Calculated properties

monoclinic HfO2 (space group P21/c), Ca on Hf's site next to Mg on Hf's site | r²SCAN (remark: the host may rearrange around Ca_Hf–Mg_Hf(-2); Ca_Hf–Mg_Hf(-4) may not be converged) | transition level above valence band (-2/-4) 1.20 eV
V3CP (space group Cmcm, No. 63) | r²SCAN | unscreened plasma energy of free electrons 3.69 eV | least unscreened plasma energy over polarisations 2.83 eV | plasmonic quality −ε1/ε2 at 633 nm 0.11 | sunlight absorbed by an opaque piece 40 % | daylight through a 10 nm film 22 % | mean interband ε2 from 800 to 2500 nm 47
InSmBa2Se5 (space group Cmc21, No. 36), on the r2SCAN+rVV10 structure | PBEsol with ACBN0's U's (remark: 4f levels left out) | calculated band gap 1.88 eV
Zr3SSeTe4 (space group P3m1, No. 156), -1% biaxial strain in the (0001) plane | r²SCAN | density of states within about 0.2 eV of the Fermi level 0.171 states/eV per atom